## ZrIrAs (space group P31m, trigonal), $\mathrm{Ge_{As}}$ (next to 3 Ir and 6 Zr), 1 out of 9
MS-B86bl results
remark: doubtful: it includes the strain energy of another functional's geometry
substitution energy E$_{sub}$: -0.15 eV

## PtNi$_{3}$CuAl$_{3}$ (space group P4mm, tetragonal), $\mathrm{Pd_{Pt}}$, 1 out of 4
r2SCAN+rVV10 results
substitution energy E$_{sub}$: 0.14 eV

## La$_{6}$NbO$_{12}$ (space group R-3, rhombohedral), $\mathrm{Sr_{La}}$, 1 out of 12
r²SCAN results
substitution energy E$_{sub}$: 4.25 eV

## AsS$_{2}$ (space group P2$_{1}$, monoclinic), $\mathrm{Ir_{As}}$ (site 3 of 4), 1 out of 8
rVV10 results
substitution energy E$_{sub}$: 0.55 eV

## Au$_{2}$PdSn (space group I-4m2, tetragonal), $\mathrm{Cd_{Pd}}$, 1 out of 8
PET-OMAD-S (machine-learned potential) results
substitution energy E$_{sub}$: 0.41 eV

## Ni$_{3}$In (space group P6$_{3}$/mmc, hexagonal), $\mathrm{Al_{In}}$, 1 out of 6
vdW-DF-cx results
remark: doubtful: it includes the strain energy of another functional's geometry
substitution energy E$_{sub}$: -1.30 eV

## ordered ScP$_{0.5}$As$_{0.5}$ (space group P4/mmm, tetragonal), $\mathrm{Sn_{As}}$, 1 out of 8
HSE results
remark: doubtful: it includes the strain energy of another functional's geometry
substitution energy E$_{sub}$: 3.18 eV

## Cu$_{2}$TlAlSe$_{4}$ (space group I-4, tetragonal), $\mathrm{Sn_{Al}}$, 1 out of 4
PET-MAD-S 1.6+D3(BJ) (machine-learned potential) results
substitution energy E$_{sub}$: 1.81 eV

## delafossite PdCoO$_{2}$ (space group R-3m, rhombohedral), $\mathrm{Ru_{Pd}}$, 1 out of 7
TM results
remark: doubtful: it includes the strain energy of another functional's geometry
substitution energy E$_{sub}$: 1.07 eV

## W$_{3}$B$_{2}$ (space group P4/mbm, tetragonal), $\mathrm{Ga_{B}}$, 1 out of 12
HSE results
substitution energy E$_{sub}$: 2.62 eV

## ordered Si$_{0.5}$Ge$_{0.25}$Sn$_{0.25}$ (space group Pmm2, orthorhombic), $\mathrm{Sb_{Sn}}$ (next to 2 Ge and 2 Sn), 1 out of 8
HSE results
substitution energy E$_{sub}$: 0.54 eV

## BaYAgS$_{2}$Se (space group Cmcm, orthorhombic), $\mathrm{Br_{Se}}$, 1 out of 6
BLYP results
remark: doubtful: it includes the strain energy of another functional's geometry
substitution energy E$_{sub}$: 1.03 eV

## GdLa$_{3}$O (space group Cmmm, orthorhombic), $\mathrm{Sc_{Gd}}$, 1 out of 6
HSE results
remark: doubtful: it includes the strain energy of another functional's geometry
substitution energy E$_{sub}$: -0.09 eV

## Hf3Zr3C4N2 (space group P-3m1), O substituting for N, 1 in 6
MACE-MPA-0 (machine-learned potential) results
substitution energy E$_{sub}$: -1.81 eV

## CrSnO$_{2}$ (space group P6$_{3}$/mmc, hexagonal), $\mathrm{Al_{Cr}}$, 1 out of 8
GGA-PBEsol results
substitution energy E$_{sub}$: -2.55 eV

## MgVO3 (space group Cmcm), Cd substituting for V, 1 in 8
HSE results
substitution energy E$_{sub}$: 6.86 eV

## Ni$_{2}$AuInSb (space group P3m1, trigonal), $\mathrm{Sn_{Sb}}$, 1 out of 6
HSE results
substitution energy E$_{sub}$: -0.01 eV

## Sn$_{4}$PtS$_{10}$ (space group P-3m1, trigonal), $\mathrm{Se_{S}}$ (site 3 of 5), 1 out of 30
r2SCAN+rVV10 results
substitution energy E$_{sub}$: 0.29 eV

## trigonal silver fulminate (AgNCO) (space group R-3), Hg substituting for Ag, 1 in 6
r2SCAN+D4 results
remark: doubtful: it includes the strain energy of another functional's geometry
substitution energy E$_{sub}$: 0.99 eV

## Pb4SnS2Se3 (space group R3m), Cl substituting for Se (site 3 of 3), 1 in 12
HSE results
remark: doubtful: it includes the strain energy of another functional's geometry
substitution energy E$_{sub}$: -0.04 eV

## InAsS (space group P21/m), Si substituting for In, 1 in 8
DFT-LDA results
substitution energy E$_{sub}$: 0.99 eV

## ordered Hf$_{0.75}$Ti$_{0.25}$O$_{2}$ (space group Pm, monoclinic), $\mathrm{La_{Hf}}$ (site 3 of 3), 1 out of 12
r²SCAN results
remark: doubtful: two programs disagree under PBEsol
substitution energy E$_{sub}$: 3.31 eV

## ordered Sc$_{0.8}$Ga$_{0.2}$N (space group I4/mmm, tetragonal), $\mathrm{Ti_{Sc}}$ (site 2 of 2), 1 out of 20
PET-OMat-S (machine-learned potential) results
substitution energy E$_{sub}$: 0.21 eV

## B2 CoGa (space group Pm-3m, cubic), $\mathrm{Re_{Co}}$, 1 out of 16
r²SCAN results
substitution energy E$_{sub}$: 1.05 eV